Calculated properties

According to r2SCAN meta-GGA, Pd$_9$VTi$_2$ (space group #123) has a main component V$_{zz}$ of the EFG tensor at Ti of -0.12 ×10²¹ V/m², an electric field gradient asymmetry η at the titanium nucleus of 0.00, a size of the Ti NMR quadrupolar coupling C$_Q$ of 0.730 MHz, a highest Ti NQR frequency of 0.157 MHz, a main component V$_{zz}$ of the EFG tensor at V of 0.81 ×10²¹ V/m² and an electric field gradient asymmetry η at the vanadium nucleus of 0.00. At the r2SCAN meta-GGA level, AgTi3Se6 (space group R-3) shows an E$_f$ of -1.15 eV per atom.